- monoclinic Ga2AlTe3 (C2/m, #12): r2SCAN + SOC S (undoped, highest-σ direction, 900 K) -301 μV K⁻¹, thermoelectric power of the undoped crystal along its second-best conducting axis at 900 K 512 μV K⁻¹, zero-doping Seebeck coefficient at 900 K in the third most conductive principal direction -747 μV K⁻¹
- BiAuSeS (R3m): HSE06 + SOC thermopower S (undoped, a direction, 600 K) -408 μV K⁻¹, thermopower S (undoped, a direction, 900 K) -281 μV K⁻¹, Seebeck coefficient S_c of the undoped material at 600 K 535 μV K⁻¹, Seebeck coefficient S_c of the undoped material at 900 K 483 μV K⁻¹
- monoclinic Nb2NiSe2S4 (C2/m, #12): r2SCAN + SOC (remark: The undoped crystal's own electrons and holes change the coefficient by 10 μV/K or more up to 10²¹ per cm³ at 300 K, up to 10²¹ at 600 K and up to 10²¹ at 900 K, and the second set's often at heavier doping and lower temperature too. Those values, of which some even have their sign reversed, hang on the overlap, and on giving electrons and holes the same relaxation time. r2SCAN can close a real gap. HSE06 gives these bands no gap) thermopower S (undoped, T = 300 K) -5 μV K⁻¹, thermopower S (undoped, T = 600 K) -13 μV K⁻¹, thermopower S (undoped, T = 900 K) -17 μV K⁻¹
- rhombohedral Nb2Ru3Ge2 (R3m, #160): r2SCAN + SOC (remark: The undoped crystal's own electrons and holes change the coefficient by 10 μV/K or more up to 10¹⁸ per cm³ at 300 K, up to 10¹⁹ at 600 K and up to 10²⁰ at 900 K, and the second set's often at heavier doping and lower temperature too. Those values, of which some even have their sign reversed, hang on the gap, and on giving electrons and holes the same relaxation time. HSE06 gives these bands a gap of 0.69 eV) thermopower S (undoped, a direction, 300 K) -56 μV K⁻¹, thermopower S (undoped, a direction, 600 K) -32 μV K⁻¹, thermopower S (undoped, a direction, 900 K) -17 μV K⁻¹, Seebeck coefficient S_c of the undoped material at room temperature -483 μV K⁻¹, Seebeck coefficient S_c of the undoped material at 600 K -268 μV K⁻¹, Seebeck coefficient S_c of the undoped material at 900 K -193 μV K⁻¹
- monoclinic LaCoC2 (Cc, #9): r2SCAN + SOC (remark: The undoped crystal's own electrons and holes change the coefficient by 10 μV/K or more up to 10²⁰ per cm³ at 300 K, up to 10²¹ at 600 K and up to 10²¹ at 900 K, and the second set's often at heavier doping and lower temperature too. Those values, of which some even have their sign reversed, hang on the gap, and on giving electrons and holes the same relaxation time. r2SCAN usually makes a gap too narrow. HSE06 gives these bands a gap of 0.31 eV) thermopower S (undoped, T = 300 K) -10 μV K⁻¹, thermopower S (undoped, T = 600 K) -28 μV K⁻¹, thermopower S (undoped, T = 900 K) -33 μV K⁻¹
- monoclinic Tl2Au2P2Se6 (C2/m, #12): HSE06 + SOC S (undoped, highest-σ direction, 900 K) -488 μV K⁻¹, thermoelectric power of the undoped crystal along its second-best conducting axis at 900 K -482 μV K⁻¹, zero-doping Seebeck coefficient at 900 K in the third most conductive principal direction -518 μV K⁻¹
- trigonal AgCu(BF4)2 (P-3m1, #164): r2SCAN + SOC (remark: The undoped crystal's own electrons and holes change the coefficient by 10 μV/K or more up to 10¹⁹ per cm³ at 600 K and up to 10²⁰ at 900 K, and the second set's often at heavier doping and lower temperature too. Those values, of which some even have their sign reversed, hang on the gap, and on giving electrons and holes the same relaxation time. r2SCAN usually makes a gap too narrow. HSE06 gives these bands a gap of 3.28 eV; The holes are so heavy that they may hop rather than move in bands, which the calculation assumes) thermopower S (undoped, T = 900 K) -599 μV K⁻¹
- rhombohedral AgBiS2 (silver bismuth sulphide) (R-3m, #166): HSE06 + SOC thermopower S (undoped, a direction, 600 K) -6 μV K⁻¹, thermopower S (undoped, a direction, 900 K) 49 μV K⁻¹, Seebeck coefficient S_c of the undoped material at 600 K 807 μV K⁻¹, Seebeck coefficient S_c of the undoped material at 900 K 616 μV K⁻¹
- orthorhombic CuGeIrS4 (Imma, #74): r2SCAN + SOC (remark: The undoped crystal's own electrons and holes change the coefficient by 10 μV/K or more up to 10¹⁹ per cm³ at 900 K, and the second set's often at heavier doping and lower temperature too. Those values, of which some even have their sign reversed, hang on the gap, and on giving electrons and holes the same relaxation time. r2SCAN usually makes a gap too narrow. HSE06 gives these bands a gap of 1.37 eV) thermopower S (undoped, a direction, 600 K) -585 μV K⁻¹, thermopower S (undoped, a direction, 900 K) -419 μV K⁻¹, undoped b-axis Seebeck coefficient at 600 K 213 μV K⁻¹, undoped b-axis Seebeck coefficient at 900 K 26 μV K⁻¹, Seebeck coefficient S_c of the undoped material at 600 K -440 μV K⁻¹, Seebeck coefficient S_c of the undoped material at 900 K -348 μV K⁻¹
- erniggliite (Tl2SnAs2S6): HSE06 + SOC thermopower S (undoped, T = 900 K) -406 μV K⁻¹
- tetragonal Cu2HgSiS4 (I-42m, #121): HSE06 + SOC thermopower S (undoped, a direction, 900 K) -569 μV K⁻¹, Seebeck coefficient S_c of the undoped material at 900 K -417 μV K⁻¹
- K2AuP (Cmcm): HSE06 + SOC thermopower S (undoped, T = 900 K) -681 μV K⁻¹